With r2SCAN+D4, we obtain for Y4ZrN3Cl4 [R-3m] a volume of the conventional unit cell (hexagonal axes) of 679.0 Å³ and a number of atoms in the cell of 36.
With DFT (PBEsol), we obtain for CsKRbLaI₆ [No. 146] a volume of the conventional unit cell (hexagonal axes, Z = 3) of 1574 Å³ and a volume per atom of 52.48 Å³.
With PBE+D3(BJ), we obtain for WTiSSe₃ [No. 156] a volume of the conventional unit cell of 118.3 Å³ and a number of formula units Z of 1.
With PET-OMat-S (machine-learned potential), we obtain for NiPtGe [F-43m] a volume of the conventional unit cell (Z = 4) of 185.0 Å³ and a volume per atom of 15.41 Å³.
Calculations on the Sr-Au-Bi compound SrAuBi [No. 187] with r2SCAN meta-GGA yield a volume of the conventional unit cell of 92.01 Å³, a number of formula units Z of 1 and a volume per atom of 30.67 Å³.
With DFT (PBEsol), we obtain for LaCo₂Si (lanthanum cobalt silicide) [No. 166] a volume of the conventional unit cell (hexagonal axes) of 200.8 Å³ and a number of atoms in the cell of 12.
Calculations on BaCa₅As₆ (barium calcium arsenide) [No. 38] with DFT (PBEsol) yield a volume of the conventional unit cell (24 atoms) of 652.6 Å³.
Calculations on the Pt-Cu compound PtCu₂ [No. 164] with revPBE yield a volume of the conventional unit cell of 41.25 Å³, a number of formula units Z of 1 and a volume per atom of 13.75 Å³.